Simulation summary

HSE06 hybrid DFT gives orthorhombic Ta3Co4Ge2Si2 (Immm) a conventional cell volume (Z = 2) of 287.0 Å³.